With r2SCAN meta-GGA, we obtain for Ca2CuO2F2 (I4/mmm) a magnetic moment of 0.0 Bohr magnetons per atom. With r2SCAN meta-GGA, we obtain for Mn4CoNi3Ge4 (Pm) (remark: the magnetic order is undecided) a magnetic moment of 0.0 Bohr magnetons per atom. With r2SCAN meta-GGA, we obtain for TiFeCuAl (F-43m) a magnetic moment of 0.0 Bohr magnetons per atom. Calculations on Ba3NiON2 (P4/mmm) with r2SCAN meta-GGA yield a magnetic moment of 0.0 Bohr magnetons per atom. With r2SCAN meta-GGA, we obtain for RbCoHfS3 (P21/m) a magnetic moment of 0.0 Bohr magnetons per atom. Calculations on VW3Se7Te (P3m1) with r2SCAN+D3(BJ) yield a magnetic moment of 0.1 Bohr magnetons per atom. With r2SCAN meta-GGA, we obtain for V3Mn8Al (P3m1) a magnetic moment of 0.2 Bohr magnetons per atom. Calculations on Ag2InBSe4 (I-4) with r2SCAN+rVV10 yield a magnetic moment of 0.0 Bohr magnetons per atom.